Computed values

According to r2SCAN+U, PbCrSbO$_6$ (P$\bar{3}$1c) has a cell volume V of 212.0 Å³ and a number of atoms in the cell of 18.